Calculated properties

When Pr22ThOs7Tl4 in #186 is calculated with r²SCAN, the ρ0λ is 71.8 10⁻¹⁶ Ω m², the ρλ along the best axis is 54.1 10⁻¹⁶ Ω m², the resistivity–mean free path product along the least favorable axis is 85.9 10⁻¹⁶ Ω m² and the degree of current spin polarization (negative when minority-spin dominated) is 0.00 %.